First-principles data

r2SCAN predicts that CaCu6Zn6 (Immm) has a product of resistivity and electron mean free path along the least favourable axis of 14.0 ×10⁻¹⁶ Ω m².

r2SCAN+rVV10 gives Rb2HI (R-3m) a conduction-band density-of-states effective mass of 0.51 m_0, an effective density of states in the conduction band at 300 K of 9.1e+18 cm^-3, a splitting between the lowest and second-lowest conduction bands of 1.45 eV, an effective mass of holes of 8.1 m_0, a m*$_{DOS}$,h of 19 m_0 and a 300 K effective density of valence-band states N$_V$ of 2.1e+21 cm^-3.

r2SCAN predicts that NbRh$_2$Ti (P4/mmm, no. 123) has an elastic shear modulus of 85.9 GPa, a Young's modulus of elasticity of 228 GPa, a ν of 0.33, a mass per unit volume of 9.47 g/cm³, a bulk modulus of elasticity of 221 GPa and an A$_U$ of 0.46.

r2SCAN gives Hf2V3Cr (R-3m) a partial DOS of Hf 5d states at E$_F$ per eV and Hf atom of 1.38, a partial DOS of V 3d states at E$_F$ per eV and V atom of 1.13 and a partial DOS of Cr 3d states at E$_F$ per eV and Cr atom of 0.91.